DFT results

[DFT (r2SCAN)] SrSc2Ni3 (space group P4/mmm, No. 123): unscreened Drude plasma frequency ħω_p = 5.02 eV, lowest of the three principal unscreened plasma energies = 4.11 eV, lowest plasmon energy ħω_pl = 11.81 eV, plasmonic quality factor −ε1/ε2 at 633 nm = 0.29, solar absorptance αs (opaque) = 40 %, T_vis of a 10 nm film = 41 %